At the HSE06 hybrid DFT level, nitrogen at a substitutional site paired with germanium at a substitutional site in cubic diamond (C) shows a pairing energy (p-type limit, EF = Ev, positive = bound) of 1.17 eV, a pairing energy (EF = Ev + Eg/2, positive = bound) of 1.17 eV, a pairing energy (n-type limit, EF = Ec, positive = bound) of 1.27 eV and a pairing energy (neutral pair from neutral constituents, positive = bound) of 1.01 eV.

According to GGA-PBEsol, InYO2 (Cccm) has an enthalpy of formation of -1.99 eV atom⁻¹.

According to r2SCAN+rVV10 with HSE06 band edges, interstitial Ca in Ba2CaBi2 (Cmc21) (in the growth that favours it most) (remark: further charges may be stable) has a defect formation energy of the +2 charge state for EF at the valence band edge of -1.36 eV, a defect formation energy of the +1 charge state for EF at the valence band edge of -0.09 eV and a defect formation energy of the 0 charge state for EF at the valence band edge of 1.26 eV.

At the r2SCAN meta-GGA level, Y8PtCu2 (C2/m) shows an ωp of 2.01 eV, an rms band velocity at the Fermi level of 2.30 ×10⁵ m/s, a product of electrical resistivity ρ and carrier mean free path λ of 30.2 ×10⁻¹⁶ Ω m², a minimum plasma frequency of 1.83 eV, a maximum Drude plasma frequency of 2.31 eV and a ρ × λ (best axis) of 24.3 ×10⁻¹⁶ Ω m².

At the MACE-MPA-0 (machine-learned potential) level, Sc2PSe (No. 123) shows a bulk modulus B0 of 91 GPa.

At the r2SCAN meta-GGA level, HfTi2S (No. 63) shows an interband imaginary permittivity ε″ at 0.5 eV of 60, an interband imaginary permittivity ε″ at 0.75 eV of 51, an interband imaginary permittivity ε″ at 1 eV of 38, an interband imaginary permittivity ε″ at 1.25 eV of 32, an interband imaginary permittivity ε″ at 1.5 eV of 28 and an interband imaginary permittivity ε″ at 2 eV of 20.

According to rev-vdW-DF2, NbMoSe4 (No. 160) (superlattice with a 2 + 2 repeat) has a cell volume per atom of 21.0 Å^3/atom.

According to DFT-LDA, CN2OS2 (No. 19) (under an applied pressure of 1 GPa) has a computed smallest direct gap of 2.396 eV.

At the r2SCAN, from the Fermi surface level, RuZn (No. 187) shows an average plasma frequency of 6.70 eV.

According to r2SCAN meta-GGA, the (100) surface plane of Cu2InAlS4 (No. 121) (2 S termination above Cu2InAl) has a surface relaxation Δz of the outer S atoms (relative to the slab center, outward positive) of -0.10 Å.

At the r2SCAN shifted to the HSE06 gap level, Li6Gd(BO3)3 (No. 14) shows a refractive index in the long-wavelength limit of 1.61, a high-frequency dielectric constant of 2.60, a refractive index at 589 nm of 1.63, a Δn(λ → ∞) of 0.053, a double refraction for 589 nm light of 0.054 and a νd of 70.

At the r2SCAN meta-GGA level, Ba4ZrTi3O12 (R-3m) shows a bandgap pressure coefficient αP of 2.8 meV/GPa, a computed band gap volume deformation potential of -0.39 eV, a computed aV (lowest direct gap) of -0.39 eV and a bulk modulus of 137 GPa.

According to HSE06 hybrid DFT, Y2Pt2O7 (No. 62) has a computed Eg of 3.03 eV.

According to r2SCAN meta-GGA, HfTaMn4 (No. 187) has a computed Eg of 0.00 eV.

According to rev-vdW-DF2, HfSnSe2Te2 (No. 6) has an enthalpy of formation of -0.62 eV atom⁻¹.

According to r2SCAN meta-GGA, LaNi2Si2N (No. 139) has an EFG tensor eigenvalue Vzz for La of 1.07 ×10²¹ V/m², a La quadrupolar asymmetry parameter ηQ of 0.00, a La quadrupolar coupling constant CQ (absolute value) of 5.32 MHz, a maximum lanthanum nuclear quadrupole resonance (NQR) frequency of 1.14 MHz, an EFG tensor eigenvalue Vzz for Ni of -3.22 ×10²¹ V/m² and a Ni quadrupolar asymmetry parameter ηQ of 0.00.